First-principles data

SevenNet-l3i5 (machine-learned potential) gives NiSnF$_6$ in No. 148 a unit cell volume (hexagonal axes, 24 atoms) of 338.7 Å³ and a volume per atom of 14.11 Å³.
DFT (PBEsol) gives LaPdSb in No. 216 a unit-cell volume (12 atoms) of 307.1 Å³ and a volume per atom of 25.59 Å³.
DFT (r2SCAN) gives AgRh2F11 in I4/mcm a unit-cell volume of 805.3 Å³ and a number of formula units Z of 4.
DFT (PBEsol) predicts that ordered CuCrP$_{0.5}$As$_{0.5}$ in No. 99 has a conventional cell volume (6 atoms) of 76.43 Å³.
DFT (PBEsol) predicts that Ti$_3$Al in No. 69 has a cell volume of 258.8 Å³, a number of formula units Z of 4 and a volume per atom of 16.17 Å³.
DFT (PBEsol) predicts that Sc$_2$SnSb in No. 166 has a unit-cell volume (hexagonal axes) of 293.3 Å³ and a number of formula units Z of 3.
WC gives AgPt$_2$Ga in No. 139 a conventional cell volume of 121.6 Å³ and a number of atoms in the cell of 8.
r2SCAN+rVV10 gives AlB$_2$N$_3$ in No. 63 a cell volume V of 224.3 Å³ and a number of atoms in the cell of 24.
r2SCAN+rVV10 gives LiBa$_2$Th$_2$ONF$_8$ in No. 119 a cell volume V (Z = 2) of 424.8 Å³.
MACE-MPA-0 (machine-learned potential) gives KBiO$_3$ in No. 148 a unit cell volume (hexagonal axes) of 542.4 Å³ and a number of formula units Z of 6.
PET-OMat-S (machine-learned potential) gives TiTa$_2$C$_3$ in No. 63 a volume of the conventional unit cell of 262.1 Å³ and a number of formula units Z of 4.
HSE06+D3 predicts that C$_5$FeO$_5$ in No. 15 has a unit-cell volume of 699.3 Å³ and a number of formula units Z of 4.
SevenNet-0 (machine-learned potential) predicts that Lu$_3$Bi$_2$SbO$_6$ in No. 12 has a conventional cell volume (Z = 2) of 426.8 Å³ and a volume per atom of 17.78 Å³.
DFT (r2SCAN) predicts that TlScSiSeS$_3$ in No. 4 has a volume of the unit cell (14 atoms) of 339.2 Å³ and a volume per atom of 24.23 Å³.
GFN1-xTB (tight binding) gives Si$_2$CGe in No. 160 a cell volume V (hexagonal axes, Z = 3) of 199.1 Å³.
r2SCAN+rVV10 gives SrLa2I6 in Fmmm a unit cell volume (36 atoms) of 1333 Å³.
DFT (PBEsol) predicts that KRhSe$_2$ in No. 160 has a unit cell volume (hexagonal axes) of 269.7 Å³ and a number of atoms in the cell of 12.
r2SCAN+rVV10 gives WSTe in R3m a unit-cell volume (hexagonal axes) of 192.2 Å³ and a number of formula units Z of 3.
r2SCAN+U gives In$_2$USnBr$_8$ in No. 2 a unit cell volume (12 atoms) of 462.4 Å³.
DFT (PBEsol) gives CsLaZr$_2$O$_6$ in No. 26 a conventional cell volume (Z = 2) of 286.2 Å³.
hybrid DFT (HSE06) predicts that KNaCdO$_2$ in No. 12 has a unit cell volume of 345.1 Å³, a number of atoms in the cell of 20 and a volume per atom of 17.26 Å³.
r2SCAN+U gives Fe$_2$VO$_5$ in No. 15 a conventional cell volume of 328.6 Å³, a number of atoms in the cell of 32 and a volume per atom of 10.27 Å³.
DFT (r2SCAN) predicts that TaMo$_2$ in No. 123 has a unit cell volume (Z = 2) of 97.79 Å³ and a volume per atom of 16.30 Å³.
hybrid DFT (HSE06) predicts that CuAlGeSiAs$_4$ in No. 82 has a unit cell volume (Z = 2) of 346.9 Å³.
HSE06+D3(BJ) predicts that BiTeF in No. 186 has a unit cell volume (6 atoms) of 153.7 Å³.
DFT (r2SCAN) gives AlNpO3 in R-3c a unit cell volume (hexagonal axes, 30 atoms) of 318.0 Å³ and a volume per atom of 10.60 Å³.
r2SCAN+SOC predicts that BiO2 in C2/c has a cell volume (24 atoms) of 344.1 Å³ and a volume per atom of 14.34 Å³.
DFT (PBEsol) predicts that Sc$_5$CuZn$_4$ in No. 123 has a unit cell volume of 176.9 Å³ and a number of formula units Z of 1.
r2SCAN+rVV10 predicts that C$_{15}$H$_{11}$Cl$_2$N$_3$O$_2$S in No. 2 has a unit cell volume of 777.2 Å³ and a number of atoms in the cell of 68.
WC predicts that SnPb$_2$CGe$_2$ in No. 119 has a volume of the unit cell of 320.1 Å³ and a number of atoms in the cell of 12.
MACE-MPA-0 (machine-learned potential) predicts that VTaNbC$_3$ in No. 5 has a conventional cell volume (Z = 2) of 127.3 Å³ and a volume per atom of 10.61 Å³.
DFT (r2SCAN) gives La$_6$ZnGa in No. 139 a volume of the unit cell (Z = 2) of 521.8 Å³.